compound  symmetry  theory  result
Ga4C2SSe  I-4, #82  DFT-LDA  unit cell volume (16 atoms) 252.8 Å³
Hf3Ti2Zr2Si5  C2, #5  DFT (PBEsol)  unit-cell volume 412.3 Å³; number of atoms in the cell 24